DFT results

| Compound | Space group | System | Method | Result |
|---|---|---|---|---|
| GaSb | - | Te at the Ga position, 1 in 16 | PET-MAD-S 1.6 (machine-learned potential) | substitution energy 2.5 eV |
| junction between Si0.0625Ge0.9375 and Si0.375Ge0.625, coherently strained to (001)-oriented Si0.25Ge0.75 | - | - | HSE06 + spin-orbit coupling | electron barrier from the first layer into the second -0.183 eV; hole barrier from the first layer into the second 0.273 eV; calculated first layer's gap 0.778 eV; calculated second layer's gap 0.869 eV |
| tetragonal Sr2MgIr3As4 | P-4m2, tetragonal | - | DFT-r2SCAN | reflectance (450 nm) 28 %; reflectance (550 nm) 38 %; reflectance (633 nm) 48 %; reflectance (650 nm) 50 % |
| CoCO3 | R-3c | - | vdW-DF3-opt2 | elastic constant C33 158 GPa; elastic constant C44 52.3 GPa; elastic constant C66 66.7 GPa |